{"compound": "Pd₈Te", "space_group": "I4/mmm, No. 139", "method": "r2SCAN, harmonic", "ω_max (r2SCAN) [1/cm]": 209, "r2SCAN minimum phonon frequency ω_min over cell-doubling modes (< 0 if imaginary) [1/cm]": 28, "upper-to-lower edge frequency ratio of the lowest phonon band gap (r2SCAN, 1 if no gap)": 1, "one-dimensional root-mean-square displacement of tellurium at 0 K from r2SCAN [Å]": 0.0412, "centroid of the Te-projected phonon DOS calculated with r2SCAN [1/cm]": 87, "Te-sublattice mean force constant at the r2SCAN level [N/m]": 63}